First-principles data

compound, space group, theory, nearest neighbours (Bi–F) [Å], nearest neighbours (K–F) [Å]
K₃BiF₈, C2/c, r2SCAN, 2.11, 2.58